DFT results

a GePtSe(100) slab [Pca2₁] was studied in the study of adsorption in HSE06 (starting from r²SCAN+rVV10's structures), where its adsorption energy of O by HSE06 equals 1.53 eV, its adsorption energy of S by HSE06 equals -0.39 eV and its adsorption energy of O less that of S by HSE06 equals 1.93 eV.